| crystal | symmetry | system | functional | remark | result |
|---|---|---|---|---|---|
| Sr5Al9 | R-3m | - | DFT (r2SCAN) | - | states at the Fermi level 0.41 per eV per atom |
| LiScPo2 | P-3m1 | - | hybrid DFT (HSE06) | - | calculated band gap 0.98 eV |
| CsNaU2O7 | P4/mmm | - | r²SCAN shifted to the HSE06 gap + spin-orbit coupling | - | refractive index at long wavelengths 1.97; electronic permittivity 3.88; refractive index at 589 nm 2.03; birefringence at long wavelengths 0.000; birefringence at 589 nm 0.017; Abbe number 21 |
| Hf2NbTe2 | I4/mmm | - | DFT (r2SCAN) | - | superconducting temperature at other mu star (0.10) 0.42 K; superconducting temperature at other mu star (0.16) 0.00 K |
| HfTi2S6 | P-31m | at 300 K | r²SCAN+rVV10 | - | frequency below which heat is carried in 100 nm grains (50%) 47 cm-1; frequency below which heat is carried in 100 nm grains (90%) 185 cm-1 |
| CaHOBr | P6_3mc | - | DFT (PBEsol) | - | static dielectric constant 7.7 |
| HfTaCAs | P-3m1 | - | DFT (r2SCAN) | - | interband ε2 (3 eV) 13; interband ε2 (5 eV) 11 |
| ordered MoTe0.5Se0.5S | P3m1 | at 600 K | r²SCAN+rVV10 | - | frequency below which heat is carried (50%) 88 cm-1; frequency below which heat is carried (90%) 153 cm-1 |
| Mg2B | R-3m | - | DFT (r2SCAN) | - | interband ε2 (3 eV) 4.3; interband ε2 (5 eV) 1.1 |
| BaCu4P10 | R3m | - | DFT (r2SCAN) | - | electron density of states mass 0.20 m_e; effective density of conduction states at 300 K 2.3e+18 per cm³; distance to the next conduction band 0.89 eV; hole mass 0.47 m_e; hole density of states mass 0.45 m_e; effective density of valence states at 300 K 7.7e+18 per cm³ |
| MgGaAs | Cmcm | - | DFT (r2SCAN) | metallic, and in good metals electrons carry most of the heat | bulk over shear modulus 2.03; longitudinal sound speed 4.80 km/s; transverse sound speed 2.62 km/s; mean sound speed 2.92 km/s; Debye temperature 318 K; minimum lattice thermal conductivity 0.75 W/(m K) |
| LiLa2SbO6 | P21/c | electrons | HSE06 + spin-orbit coupling | - | highest power factor over relaxation time (300 K) 3.6 ×10¹⁰ W/(m K² s); highest power factor over relaxation time (600 K) 9.1 ×10¹⁰ W/(m K² s); highest power factor over relaxation time (900 K) 14 ×10¹⁰ W/(m K² s) |
| Y5Ir2 | C2/c | Ir and Y on each other's sites, charge: 0 | DFT (r2SCAN) | - | energy to exchange two nearby atoms 4.68 eV |
| YRh2GeSi | I4mm | - | DFT (r2SCAN) | - | resistivity times mean free path along worst axis 19.8 ×10⁻¹⁶ Ω m² |
| KLiBeF4 | P63 | - | DFT (r2SCAN) | - | bulk over shear modulus 2.07; longitudinal sound speed 5.19 km/s; transverse sound speed 2.82 km/s; mean sound speed 3.14 km/s; Debye temperature 394 K; minimum lattice thermal conductivity 1.1 W/(m K) |
| phenanthrene (C14H10) | - | - | r²SCAN+D3(BJ) | - | lowest optical phonon at the zone centre (negative if imaginary) 28.60 cm⁻¹ |
| Fe2CoIr6 | P-31m | - | DFT (PBEsol) | - | energy of mixing from FeIr2 and CoIr2 in the P-3m1 structure -6.844 meV/atom; Poisson's ratio (Hill average) 0.243; longitudinal speed of sound in a polycrystal 5.537 km/s; transverse speed of sound in a polycrystal 3.226 km/s; elastic Debye temperature 451.6 K |
| NaTl2PS4 | I-42m | - | r²SCAN+rVV10 shifted to the HSE06 gap | - | calculated onset above band gap 0.39 eV; onset of direct absorption at 10 per μm 2.87 eV; direct absorption at 589 nm 0.029 per μm; efficiency of an ideal solar cell 0.5 μm thick by direct absorption 12.9 % |
| La2Rh3PdSb4 | P-4m2 | - | DFT (r2SCAN) | - | mean Bader charge (La) 1.60 e; mean Bader charge (Rh) -0.86 e; mean Bader charge (Pd) -0.61 e; mean Bader charge (Sb) 0.00 e |
| Ba5La3Se8 | R-3m | - | DFT (r2SCAN) | - | net magnetic moment 0.00 μB/atom |
| MgW2O6 | Pmn2_1 | - | OFR2 | - | density of states within about 0.4 eV of the Fermi level 0.337 states/eV per atom |
| CaSb | P6_3/mmc | - | r²SCAN+rVV10 | - | bulk modulus 43 GPa |
| Nb3Mo(PO4)6 | R3 | - | r²SCAN+U | - | energy above hull 0.0 meV/atom; density 3.22 g/cm³ |
| ZrTaN3 | Pnma | - | DFT (r2SCAN) | - | quadrupole coupling size (Ta) 1669 MHz; highest NQR line (Ta) 326 MHz |
| Sc2Fe2RuAl(100) surface | C2/m | - | DFT (r2SCAN) | - | surface energy 1.91 J/m2 |
| HgCd5S4Te2 | P3m1 | - | MACE-MPA-0 (machine-learned potential) | - | bulk modulus 42 GPa |
| In2ScPd3 | P4/mmm | - | DFT (r2SCAN) | without LO-TO splitting | highest zone-center phonon frequency 242 cm-1 |
| Tb2NiAs2 | P6_3/mmc | - | DFT (r2SCAN) | - | states at the Fermi level 0.23 per eV per atom |
| Ag4In3(AsSe6O24)(SeO4)2(20-1) surface | C2/m | - | DFT (r2SCAN) | - | surface energy 0.33 J/m2 |
| FePt2Mn | Pmmm | - | rVV10 | not the ground state | net magnetic moment 1.86 μB/atom |
| glassy Zn29.9In13.8Ga2.3O54 | - | - | r²SCAN with HSE06's shift | a learned potential made the glass | refractive index at 633 nm 2.112 |
| LiPtGa(10-12) surface | P6_3/mmc | - | DFT (r2SCAN) | - | work function 4.16 eV |